DFT results

Compound	Space group	System	Method	Result
silica	Cc	(010) in-plane biaxial strain of +1.6%	non-SCC DFTB (tight binding)	energy relative to the unstrained structure 1.761 meV per atom; average in-plane stress (tensile positive) 1.240 GPa
Zn4BeS3Te2	R3m	(10-10) in-plane biaxial strain of +1%	PET-OMat-S (machine-learned potential)	energy relative to the unstrained structure 1.430 meV per atom; average in-plane stress (tensile positive) 1.020 GPa
Ba6SiGeO2	I-42m	uniaxial [110] strain of +3%, laterally clamped	PET-OMat-S (machine-learned potential)	energy relative to the unstrained structure 4.948 meV per atom; stress along the uniaxial loading direction (positive for tension) 1.587 GPa
cubic calcium fluoride	-	(110) in-plane biaxial strain of +2%	r2SCAN+D3(BJ)	energy relative to the unstrained structure 4.999 meV per atom; average in-plane stress (tensile positive) 2.937 GPa